Computed values

Within HSEsol+SOC, Pd2PtTi (space group P4/mmm) is found to have a cell volume (4 atoms) of 57.42 Å³.

ZnRh2 (space group R-3m) was studied in rev-vdW-DF2, where its cell volume (hexagonal axes, Z = 3) equals 124.1 Å³.